amorphous 66.7SiO2-30B2O3-3.3P2O5 (mol%) by r²SCAN+rVV10 (remark: a learned potential made the glass; the cells have voids) -> longitudinal sound speed cL 4.76 km s⁻¹, shear wave speed 2.78 km s⁻¹
amorphous 54.4B2O3-21.1La2O3-12.3SiO2-12.3TiO2 (mol%) by r²SCAN+rVV10 (remark: a learned potential made the glass) -> longitudinal sound speed cL 4.78 km s⁻¹, shear wave speed 2.52 km s⁻¹
a-Si0.61Mg0.23B0.16O0.725N0.643 by r²SCAN+rVV10 (remark: a learned potential made the glass) -> longitudinal sound speed cL 7.90 km s⁻¹, shear wave speed 4.44 km s⁻¹
amorphous Si81B19 oxynitride with 50% N by r²SCAN+rVV10 (remark: a learned potential made the glass; the cells have voids) -> longitudinal sound speed cL 7.68 km s⁻¹, shear wave speed 4.51 km s⁻¹